First-principles data

Q: What does PBEsol+DMFT give for Hf$_3$Ru$_2$Ga (space group P4/mmm, #123)?
A: The electronic specific heat coefficient C$_{el}$/T is 8.502 mJ/(mol K²).

Q: What does r²SCAN give for Fe$_4$NiIrSi$_2$ (space group P$\bar{4}$m2, #115)?
A: The convex hull distance ΔE$_{hull}$ is 31 meV/atom, the E$_{coh}$ per atom is 5.30 eV/atom, the DOS at the Fermi level is 0.33 per eV per atom, the bare electronic specific heat coefficient γ is 6.24 mJ/(mol K²), the mass per unit volume is 9.42 g/cm³ and the E$_{form}$ (SOC) is -0.324 eV/atom.

Task: estimate the PBEsol+DMFT result for TiTaCo$_4$Ag$_2$ (space group P$\bar{4}$m2, #115).
Answer: electronic specific heat coefficient C$_{el}$/T 26.128 mJ/(mol K²)

Task: estimate the r²SCAN result for CrNi$_5$Rh$_6$ (space group Cmmm, #65).
Answer: convex hull distance ΔE$_{hull}$ 42 meV/atom, E$_{coh}$ per atom 4.96 eV/atom, DOS at the Fermi level 0.96 per eV per atom, bare electronic specific heat coefficient γ 27.2 mJ/(mol K²) and mass per unit volume 10.61 g/cm³